| Crystal | Symmetry | Case | observed | Method | Remark | Result |
|---|---|---|---|---|---|---|
| potassium hexachlorotitanate | Fm3̄m | - | formation enthalpy = -1747 kJ/mol | SCAN | doubtful: it includes the strain energy of another functional's geometry | heat of formation -2.07 eV atom⁻¹ |
| RbNdS₂ | R3̄m | - | - | hybrid DFT (HSE06) | 4f levels left out | theoretical band-gap energy 3.06 eV |
| LuZrCo₂Si₆ | Cmcm | non-spin-polarized | - | DFT (r2SCAN) | - | crystal density 6.04 g/cc; cohesive energy 5.35 eV atom⁻¹; N(E_F) 0.347 per eV per atom |
| monoclinic lithium metatitanate | - | - | formation enthalpy = -1670.7 kJ/mol (298.15 K) | r2SCANh | - | heat of formation -2.90 eV atom⁻¹ |
| FeCo₂ | I4/mmm | - | - | DFT (r2SCAN) | - | volume 11.2 Å³/atom |
| CaCrSe₄ | I4₁/amd | - | - | PET-OMAD-S (machine-learned potential) | - | lowest Γ-point phonon frequency excluding acoustic modes (imaginary reported as negative) -26.71 cm-1 |
| BaSe2 | C2/c | (010) surface, 12.0 Å film | - | HSE06@PBE | - | surface EA 3.04 eV |
| Fe8P | R-3 | transition: Curie | - | PBE force theorem, Monte Carlo | - | T_C from force-theorem J_ij 1159 K |
| ZrSnS₂Se₂ | Pm | two-dimensional (2D) nanosheet, 2-layer | - | PBE+D3(BJ) | - | cleavage energy 0.38 J m⁻² |
| Lu3Zn2F13 | C2/m | - | - | DFT-PBE | - | heat of formation -3.41 eV atom⁻¹ |
| Li₂AuGa | F4̄3m | - | - | DFT (LDA) | - | bulk elastic modulus 79 GPa |
| YBeSi | P6₃/mmc | - | - | DFT (r2SCAN) | - | heat of formation -0.71 eV atom⁻¹ |
| Dy₄Au₉In₃ | Pm3̄m | non-spin-polarized | - | DFT-PBE | - | heat of formation -0.71 eV atom⁻¹ |
| ErCu2In | Fm-3m | - | - | DFT (r2SCAN) | - | heat of formation -0.38 eV atom⁻¹ |
| Ta2TeSe3 | Pm | - | - | r2SCAN+rVV10 | the magnetic order is undecided | net spin moment 0.00 μ_B/atom |
| Ag3GeS3Cl | Cmc21 | - | - | DFT (r2SCAN) | - | crystal density 4.77 g/cc; signed distance to the hull of all other phases (positive above) 26 meV per atom; cohesive energy 3.19 eV atom⁻¹ |
| Ti₅MoSnB₂ | Pm | - | - | DFT-PBE | - | crystal density 5.95 g/cc; signed distance to the hull of all other phases (positive above) 137 meV per atom; cohesive energy 5.76 eV atom⁻¹; N(E_F) 0.64 per eV per atom |
| MnNiGaSb | P3m1 | - | - | r2SCAN+rVV10 | - | crystal density 7.38 g/cc; cohesive energy 3.77 eV atom⁻¹; N(E_F) 0.285 per eV per atom |
| ordered Au₃I₀.₅Br₁.₅ | Cmcm | - | - | DFT (r2SCAN) | - | volume 28.8 Å³/atom |
| Ba2CaWO6 | I4/m | - | - | r2SCAN+rVV10 | - | crystal density 6.73 g/cc; signed distance to the hull of all other phases (positive above) -70 meV per atom; cohesive energy 6.35 eV atom⁻¹ |
| K2NbO3(OH) | Cm | - | - | a learned potential, harmonic, on a structure that the potential relaxed and DFT didn't | - | lowest zone-center optical phonon frequency (MLIP, imaginary shown as negative) 134 cm-1; highest zone-centre mode wavenumber from an ML force field neglecting LO/TO splitting 3793 cm-1; lowest phonon frequency at cell-doubling wavevectors from a machine-learning potential (negative if imaginary) 34 cm-1; imaginary soft-mode frequency from an ML potential (most negative value, 0 if none) 0 cm-1; MLIP maximum phonon frequency 3796 cm-1; average phonon frequency from a machine-learning interatomic potential 473 cm-1 |
| SbVC₂ | R3m | two-dimensional (2D) nanosheet, 1-layer-thick film | - | PBE+D3(BJ) | - | cleavage energy 0.44 J m⁻² |
| In₂GaP₃ | Imm2 | - | - | PET-MAD-S 1.6 (machine-learned potential) | - | lowest Γ-point phonon frequency excluding acoustic modes (imaginary reported as negative) 71.20 cm-1 |
| La2WO6 | I-42m | - | La2WO6 (phase not stated): formation enthalpy = -2807 kJ/mol | hybrid DFT (HSE06) | - | heat of formation -3.01 eV atom⁻¹ |